Computed values

crystal & space group & method & surface energy [J m-2] & Φ [eV] \\
\hline
trigonal Mg5Ti2Nb2C3O6 & #164 & r²SCAN, for its lowest face & 1.28 & 2.19 \\